r2SCAN+SOC predicts that holes in Sr3LaTa3O12 in R3m has a Seebeck coefficient at 600 K and a carrier concentration of 1e+18 cm⁻³ of 804 μV K⁻¹, a Seebeck coefficient at 600 K and a carrier concentration of 1e+19 cm⁻³ of 606 μV K⁻¹, a Seebeck coefficient at 600 K and a carrier concentration of 1e+20 cm⁻³ of 408 μV K⁻¹ and a Seebeck coefficient at 600 K and a carrier concentration of 1e+21 cm⁻³ of 216 μV K⁻¹.
r2SCAN+D3(BJ)-ATM gives the neutral point defect V_Nb (4-fold site) in BaNb5O8 in P4/m, tetragonal (28-atom supercell) an average DOS within approximately ±0.4 eV of the Fermi level of 0.244 states/eV per atom.
r2SCAN+U gives VSbF5 in C2/c a formation energy relative to the convex hull of 135 meV/atom, a mass density of 4.17 g/cm3 and a SOC-corrected formation energy of -2.633 eV per atom.
r2SCAN meta-GGA gives Sc2NiVO6 in R3, rhombohedral a mass density of 4.630 g/cm3, a ⟨d_NN⟩ of 1.973 Å, an a-axis length of 5.152 Å, a unit-cell edge length c of 13.83 Å and an avg. NN distance at the Ni site (6 neighbors) of 2.076 Å.
r2SCAN meta-GGA gives CaPtZn in Pnma a Zn quadrupolar coupling constant C_Q (absolute value) of 8.00 MHz and a highest pure quadrupole resonance frequency of zinc of 2.24 MHz.
r2SCAN meta-GGA predicts that a (001) slab of zirconium diphosphide in Pnma, orthorhombic (P termination above Zr) has a vacuum work function of 3.94 eV.
TASK gives GaSc4InN6 in P3m1, trigonal a directionally averaged hole effective mass (harmonic mean) of 0.557 m₀.
vdW-DF2 predicts that copper tantalum selenide in I-42m, tetragonal has a computed minimum vertical band gap of 0.622 eV.
r2SCAN+rVV10 predicts that ReH2Cl6 in C2/c, monoclinic has a formation enthalpy of -0.76 eV per atom.
HSE06 hybrid DFT gives C12H16ClN in P21 a computed energy gap of 5.49 eV.
r2SCAN meta-GGA predicts that TbTiGe in P4/nmm has an imaginary part of the dielectric constant due to interband transitions at 0.5 eV of 15, an imaginary part of the dielectric constant due to interband transitions at 0.75 eV of 16, an imaginary part of the dielectric constant due to interband transitions at 1 eV of 16, an imaginary part of the dielectric constant due to interband transitions at 1.25 eV of 22, an imaginary part of the dielectric constant due to interband transitions at 1.5 eV of 17 and an imaginary part of the dielectric constant due to interband transitions at 2 eV of 19.
r2SCAN meta-GGA gives TiMoIr6 in P4/mmm a shear modulus G of 229 GPa, a Young modulus of 562 GPa, a Poisson's ratio (μ) of 0.23, a mass density of 18.8 g/cm3, an inverse volume compressibility of 342 GPa and a universal anisotropic index of 0.28.
r2SCAN and r2SCAN+rVV10 predicts that HgP2 in P-3m1, trigonal has an ε_inf of 18.6, an ε_0 − ε_∞ of 0.45, a refractive index of 4.31, an optical birefringence of 1.067, a normal-incidence reflectivity from ε_∞ of 0.389 and a clamped-ion polarisability of 14.0 Å³ per formula unit.
HSE06 hybrid DFT predicts that C10H10Cl10Cu3N2 in P-1, triclinic has a maximum magnitude of the atomic-sphere moment μ(Cu) of 0.66 μB and a maximum magnitude of the atomic-sphere moment μ(Cl) of 0.13 μB.
r2SCAN meta-GGA gives Rb2SrCeO4 in P2/m, monoclinic a mean Bader basin volume V_Bader of Rb of 24.8 Å3, a mean Bader basin volume V_Bader of Sr of 17.1 Å3, a mean Bader basin volume V_Bader of Ce of 16.6 Å3 and a mean Bader basin volume V_Bader of O of 16.7 Å3.
r2SCAN meta-GGA predicts that amorphous Ta–Ti alloy (76 at.% Ta and 24 at.% Ti) (remark: a learned potential made the glass; some cells are partly ordered; this method failed its lab check) has a total thermal conductivity κ_tot at 600 K of 10.6 W/(m K).
r2SCAN+rVV10 gives AuAsSe in Pca21, orthorhombic a max. phonon frequency of 263 cm⁻¹, a highest LO phonon frequency at Γ of 261 cm⁻¹, an average phonon wavenumber of 146 cm⁻¹, a Θ_D from the first moment of the phonon DOS of 281 K, a width of the largest phonon bandgap of 33 cm⁻¹ and a ZPE of 27.2 meV/atom.
r2SCAN+D3(BJ) gives a sheet of TaSiTe in P4/nmm, tetragonal (3-layer) an energy of cleavage of 0.56 J/m^2.
DD-PBE0 gives CsKZnSn in Amm2, orthorhombic a computed largest energy gap near the Fermi level of 0.802 eV and a computed energy gap between occupied and unoccupied states of 0.802 eV.
r2SCAN+SOC gives holes in Sr4Ti5Si4O22 in C2/m, monoclinic (remark: The holes are so heavy that they may hop rather than move in bands, which the calculation assumes) a Seebeck coefficient at 900 K and a carrier concentration of 1e+18 cm⁻³ of 768 μV K⁻¹, a Seebeck coefficient at 900 K and a carrier concentration of 1e+19 cm⁻³ of 570 μV K⁻¹, a Seebeck coefficient at 900 K and a carrier concentration of 1e+20 cm⁻³ of 371 μV K⁻¹ and a Seebeck coefficient at 900 K and a carrier concentration of 1e+21 cm⁻³ of 175 μV K⁻¹.
r2SCAN+rVV10 gives 1L gallium(II) sulfide on a bismuth(0001) electrode an ideal work of separation (unrelaxed) of 0.218 J/m^2, a sheet-to-surface distance of 3.46 Å, a work function Φ of the contact of 4.03 eV and a vacuum level change (sheet-covered minus bare surface) of -0.0608 eV.
HSE06+SOC gives holes in SrSnSiO5 in C2/c, monoclinic a maximum S²σ/τ at 300 K of 15 ×10¹⁰ W/(m K² s), a maximum S²σ/τ at 600 K of 23 ×10¹⁰ W/(m K² s) and a maximum S²σ/τ at 900 K of 26 ×10¹⁰ W/(m K² s).
r2SCAN meta-GGA gives CaMg5ZnCu in Imm2, orthorhombic a mass density of 2.726 g/cm3, a ⟨d_NN⟩ of 2.767 Å, an a-axis length of 4.108 Å, a b lattice parameter of 8.302 Å, a unit-cell edge length c of 10.38 Å and a mean separation ⟨d⟩ between copper and its 7 closest neighbors of 2.728 Å.
r2SCAN meta-GGA gives the Be_i–As_N pair in gallium(III) nitride (remark: the host may rearrange around As_N–Be_i(0)) a (0/2+) transition level above the valence band of 2.43 eV.